First-principles data

Calculations on GeSCl2 (Pnna) with r²SCAN+rVV10 yield an elastic constant (C44) of 6.5 GPa, an elastic constant (C55) of 3.4 GPa and an elastic constant (C66) of 5.8 GPa.